Calculated properties

r2SCAN+rVV10 gives a 2D sheet of MoSnPtS6 (space group P312) (1 monolayer) a cleavage energy of 0.3 J/m2.

HSE06+D3 predicts that a 2D sheet of BiScTe3 (space group R3m) (layer count 2) has a cleavage energy of 0.4 J/m2.

r2SCAN+rVV10 predicts that a 2D sheet of NiMn2O8 (space group P-3) (layer count 3) has a cleavage energy of 0.3 J/m2.

rVV10 gives a 2D sheet of MoTaS4 (space group Pc) (layer count 2) a cleavage energy of 0.5 J/m2.

r2SCAN+D3(BJ) gives a 2D sheet of HgSnSe2 (space group R3m) (1 monolayer) a cleavage energy of 0.3 J/m2.

r2SCAN+D3(BJ) predicts that a 2D sheet of SnZrS4 (space group Cm) (1 monolayer) has a cleavage energy of 0.3 J/m2.

PET-OMat-S+D3(BJ) (machine-learned potential) predicts that a sheet of Zr2TiS3Se3 (space group Cm) (2 layers) has a cleavage energy of 0.5 J/m2.

r2SCAN+D4 gives a sheet of Bi2S2Se (space group R-3m) (1 layer) a cleavage energy of 0.2 J/m2.

optPBE-vdW predicts that a 2D sheet of Sn3TaS8 (space group C2/m) (layer count 2) has a cleavage energy of 0.3 J/m2.

r2SCAN+D3(BJ) predicts that a 2D sheet of AlInS3 (space group C2/m) (1 monolayer) has a cleavage energy of 0.3 J/m2.

r2SCAN+D3(BJ) gives a 2D sheet of ZrHf3SeTe7 (space group Cm) (1 monolayer) a cleavage energy of 0.3 J/m2.

rVV10 gives a 2D sheet of Sn2NbS6 (space group R-3) (1 monolayer) a cleavage energy of 0.4 J/m2.

HSE06+D3 predicts that a sheet of Y2CI2 (space group R-3m) (1 layer) has a cleavage energy of 0.2 J/m2.

MACE-MPA-0+D3(BJ) (machine-learned potential) predicts that a 2D sheet of MoSSe (space group R3m) (1 monolayer) has a cleavage energy of 0.5 J/m2.

PET-MAD-S 1.6+D3(BJ) (machine-learned potential) predicts that a 2D sheet of ZrHfSSe3 (space group Cm) (1 monolayer) has a cleavage energy of 0.3 J/m2.

PET-OMat-S+D3(BJ) (machine-learned potential) gives a 2D sheet of W2S2SeTe (space group Cm) (1 monolayer) a cleavage energy of 0.5 J/m2.

r2SCAN+D3(BJ) gives a 2D sheet of Pt2TaS3Se3 (space group Cm) (1 monolayer) a cleavage energy of 0.4 J/m2.

PET-OMAD-S+D3(BJ) (machine-learned potential) gives a 2D sheet of CdCaI4 (space group C2/m) (1 monolayer) a cleavage energy of 0.3 J/m2.

r2SCAN+D3(BJ) gives a sheet of TeSe2 (space group C2/m) (3 layers) a cleavage energy of 0.4 J/m2.

HSE06+D3 gives a sheet of HRhS2 (space group Pmn21) (2 layers) a cleavage energy of 0.3 J/m2.

r2SCAN+D3(BJ) predicts that a 2D sheet of AsSeCl (space group P2_1/m) (1 monolayer) has a cleavage energy of 0.3 J/m2.

PET-OMat-S+D3(BJ) (machine-learned potential) predicts that a 2D sheet of germanium carbide (space group P2/m) (layer count 3) has a cleavage energy of 0.4 J/m2.

r2SCAN+D3(BJ) predicts that a 2D sheet of GaInS2Se (space group Cmc2_1) (layer count 3) has a cleavage energy of 0.3 J/m2.

rVV10 gives a 2D sheet of sodium zirconium chloride (space group R-3) (layer count 3) a cleavage energy of 0.2 J/m2.

optB88-vdW gives a 2D sheet of HfSnSe3 (space group P2_1/m) (1 monolayer) a cleavage energy of 0.3 J/m2.

r2SCAN+D3(BJ) predicts that a 2D sheet of niobium oxide dibromide (space group C2) (layer count 2) has a cleavage energy of 0.3 J/m2.

r2SCAN+D3(BJ)-ATM predicts that a 2D sheet of BiSb3Se4Te2 (space group Cm) (1 monolayer) has a cleavage energy of 0.3 J/m2.

r2SCAN+rVV10 gives a 2D sheet of β-indium monoselenide (1 monolayer) a cleavage energy of 0.2 J/m2.

vdW-DF2 gives a 2D sheet of ReWTaS6 (space group Cm) (1 monolayer) a cleavage energy of 0.3 J/m2.

rVV10 predicts that a sheet of ZrVSe4 (space group P2/m) (1 layer) has a cleavage energy of 0.5 J/m2.